With PBE+U, we obtain for Ba5Mn2O9 in Imm2, no. 44 a cell volume of 527.0 Å³, a number of atoms in the cell of 32 and a volume per atom of 16.47 Å³. With MS2, we obtain for PtBe4Al in F-43m, no. 216 a unit-cell volume (24 atoms) of 235.0 Å³. With PBEsol, we obtain for Zr2Ni3 in Cmce, no. 64 a cell volume V (Z = 4) of 297.6 Å³. With r2SCAN, we obtain for MgLa2SnO6 in R-3, no. 148 a unit cell volume (hexagonal axes, 30 atoms) of 386.8 Å³. With PET-OMat-S (machine-learned potential), we obtain for Mg2CrFeAl2O8 in Imm2, no. 44 (remark: not the ground state) a unit-cell volume of 288.7 Å³, a number of atoms in the cell of 28 and a volume per atom of 10.31 Å³. Calculations on CuAl2-type Ta2Ni in I4/mcm with EAM (force field) yield a conventional cell volume (Z = 4) of 185.2 Å³ and a volume per atom of 15.43 Å³. Calculations on GaBAs2 in R3m, no. 160 with LAK yield a cell volume V (hexagonal axes) of 226.4 Å³ and a number of formula units Z of 3. With r2SCAN+U, we obtain for Li2Ti2(PO4)3 in Pbcn, no. 60 a cell volume V (76 atoms) of 902.1 Å³ and a volume per atom of 11.87 Å³. Calculations on CoNi5 in P-62m, no. 189 with PBEsol yield a unit cell volume (6 atoms) of 62.37 Å³ and a volume per atom of 10.40 Å³. Calculations on L12 tantalum trialuminide with SevenNet-0 (machine-learned potential) yield a conventional cell volume (Z = 1) of 63.85 Å³. Calculations on TiZr3 in Pm-3m with PBEsol yield a unit-cell volume of 83.48 Å³ and a number of formula units Z of 1. Calculations on Pd3Te2 in I4_132, no. 214 with r2SCAN yield a unit cell volume (40 atoms) of 868.4 Å³.